First-principles data

Crystal	Space group	Case	Functional	Result
NaNiO2	Pmmn	(100) surface, 11.2 Å film	PBEsol+DMFT	electronic heat capacity coefficient γ 18.696 mJ/(mol K²)
CsK3U2Te6	C2/m	-	r2SCAN+rVV10	energy above hull 9 meV/atom; cohesive energy 3.77 eV/atom; states at Fermi level 0.18 per eV per atom; unenhanced Sommerfeld coefficient 5.0 mJ/(mol K²); density 5.27 g/cm³; formation energy with spin-orbit coupling -1.243 eV/atom